Calculated properties

Q: What does r2SCAN give for the Hf2Au/c-BN (110) interface?
A: The interfacial energy is 2.49 J m-2.

Q: What does r2SCAN give for Gd5Si3 on ZnO(0001)?
A: The interfacial energy is -4.46 J m-2.

Q: What does r2SCAN give for the YZn/c-BN (001) interface?
A: The interfacial energy is 1.95 J m-2.

Task: estimate the r2SCAN result for the LaTe/SiGe (001) interface.
Answer: interfacial energy 0.47 J m-2

Task: estimate the r2SCAN result for the LaIr2/ZnS (001) interface.
Answer: interfacial energy -0.65 J m-2

Task: estimate the r2SCAN result for the AuGa2/GaN (0001) interface.
Answer: interfacial energy 1.21 J m-2

Q: What does r2SCAN give for TaB on c-BN(001)?
A: The interfacial energy is 4.22 J m-2.

Q: What does r2SCAN give for the RuGa/AlGaN2 (000-1) interface?
A: The interfacial energy is 2.25 J m-2.

Task: estimate the r2SCAN result for the Pt7Cu/GaN (000-1) interface.
Answer: interfacial energy -0.05 J m-2

Task: estimate the r2SCAN result for the SrSi/Si (001) interface, with segregated Te.
Answer: interfacial energy 0.18 J m-2

Task: estimate the r2SCAN result for the MoSi2/O-terminated diamond (110) interface.
Answer: interfacial energy -2.28 J m-2

Task: estimate the r2SCAN result for the YIn3/AlN (10-10) interface.
Answer: interfacial energy 1.81 J m-2

Q: What does r2SCAN give for the TiN/AlGaN2 (0001) interface?
A: The interfacial energy is 1.03 J m-2.

Task: estimate the r2SCAN result for TiZn3 on Ga2AsSb(001).
Answer: interfacial energy 0.68 J m-2

Task: estimate the r2SCAN result for RhPb2 on ZnO(10-10).
Answer: interfacial energy 0.85 J m-2

Q: What does r2SCAN give for the Ta5Sb4/Ge (110) interface?
A: The interfacial energy is 1.12 J m-2.